| compound | space group | system | method | formation energy with Fermi level in mid gap [eV] |
|---|---|---|---|---|
| Er3CuSnS7 | P63 | Sb on Sn's site, in the growth that favours it most | r2SCAN with HSE06 band edges | 0.97 |